First-principles data

Q: What does DFT-r2SCAN give for RhPtCu2 in C2/m?
A: The V_zz at the Rh nucleus is -5.09 ×10²¹ V/m², the Rh quadrupolar asymmetry parameter η_Q is 0.93, the V_zz at the Cu nucleus is -1.35 ×10²¹ V/m², the Cu quadrupolar asymmetry parameter η_Q is 0.25, the Cu NQCC (absolute value) is 7.17 MHz and the highest NQR transition frequency for Cu is 3.62 MHz.

Q: What does DFT-r2SCAN give for K2BaCeO4 in P2/m?
A: The V_zz at the Ba nucleus is -24.1 ×10²¹ V/m², the Ba quadrupolar asymmetry parameter η_Q is 0.91, the Ba NQCC (absolute value) is 137 MHz, the highest NQR transition frequency for Ba is 77.6 MHz, the V_zz at the Ce nucleus is 22.2 ×10²¹ V/m² and the Ce quadrupolar asymmetry parameter η_Q is 0.50.

Task: estimate the DFT-r2SCAN result for SrCaAg2 in Pmma.
Answer: V_zz at the Sr nucleus 0.28 ×10²¹ V/m², Sr quadrupolar asymmetry parameter η_Q 0.36, Sr NQCC (absolute value) 2.07 MHz, highest NQR transition frequency for Sr 0.342 MHz, V_zz at the Ca nucleus 0.77 ×10²¹ V/m² and Ca quadrupolar asymmetry parameter η_Q 0.56

Task: estimate the DFT-r2SCAN result for Lu2Co2Al in Immm.
Answer: V_zz at the Lu nucleus -14.2 ×10²¹ V/m², Lu quadrupolar asymmetry parameter η_Q 0.80, Lu NQCC (absolute value) 1196 MHz, highest NQR transition frequency for Lu 239 MHz, V_zz at the Co nucleus 1.92 ×10²¹ V/m² and Co quadrupolar asymmetry parameter η_Q 0.26

Q: What does DFT-r2SCAN give for EuGeSbO6 in P312?
A: The V_zz at the Ge nucleus is 1.23 ×10²¹ V/m², the Ge quadrupolar asymmetry parameter η_Q is 0.12, the Ge NQCC (absolute value) is 5.81 MHz, the highest NQR transition frequency for Ge is 0.967 MHz, the V_zz at the Sb nucleus is 4.41 ×10²¹ V/m² and the Sb quadrupolar asymmetry parameter η_Q is 0.02.

Q: What does r2SCAN+rVV10 give for AgIO3 in Pbca?
A: The V_zz at the Ag nucleus is -6.49 ×10²¹ V/m², the Ag quadrupolar asymmetry parameter η_Q is 0.73, the V_zz at the I nucleus is -53.3 ×10²¹ V/m², the I quadrupolar asymmetry parameter η_Q is 0.08, the I NQCC (absolute value) is 887 MHz and the highest NQR transition frequency for I is 266 MHz.

Q: What does DFT-r2SCAN give for AgInGa4 in C2/m?
A: The V_zz at the Ag nucleus is -3.98 ×10²¹ V/m², the Ag quadrupolar asymmetry parameter η_Q is 0.27, the V_zz at the In nucleus is 4.65 ×10²¹ V/m², the In quadrupolar asymmetry parameter η_Q is 0.51, the In NQCC (absolute value) is 86.8 MHz and the highest NQR transition frequency for In is 14.2 MHz.

Q: What does r2SCAN+U give for TlSr2FeO5 in Cmc21?
A: The V_zz at the Tl nucleus is 25.0 ×10²¹ V/m², the Tl quadrupolar asymmetry parameter η_Q is 0.57, the V_zz at the Fe nucleus is 4.33 ×10²¹ V/m² and the Fe quadrupolar asymmetry parameter η_Q is 0.21.

Task: estimate the DFT-r2SCAN result for HfP2O7 in P2_1/c.
Answer: V_zz at the Hf nucleus -3.11 ×10²¹ V/m², Hf quadrupolar asymmetry parameter η_Q 0.77, Hf NQCC (absolute value) 253 MHz and highest NQR transition frequency for Hf 50.8 MHz

Q: What does DFT-r2SCAN give for NaSn4(PO4)3 in R3c?
A: The V_zz at the Na nucleus is 0.55 ×10²¹ V/m², the Na quadrupolar asymmetry parameter η_Q is 0.00, the Na NQCC (absolute value) is 1.39 MHz, the highest NQR transition frequency for Na is 0.697 MHz, the V_zz at the P nucleus is -0.35 ×10²¹ V/m² and the P quadrupolar asymmetry parameter η_Q is 0.72.

Q: What does DFT-r2SCAN give for Sc2MgPt4Ga in P4/mmm?
A: The V_zz at the Mg nucleus is 0.75 ×10²¹ V/m², the Mg quadrupolar asymmetry parameter η_Q is 0.00, the Mg NQCC (absolute value) is 3.59 MHz and the highest NQR transition frequency for Mg is 1.08 MHz.

Task: estimate the r2SCAN+rVV10 result for Ag2MgSbS4 in I-4.
Answer: V_zz at the Mg nucleus -0.04 ×10²¹ V/m², Mg quadrupolar asymmetry parameter η_Q 0.00, Mg NQCC (absolute value) 0.208 MHz, highest NQR transition frequency for Mg 0.062 MHz, V_zz at the Sb nucleus -1.28 ×10²¹ V/m² and Sb quadrupolar asymmetry parameter η_Q 0.00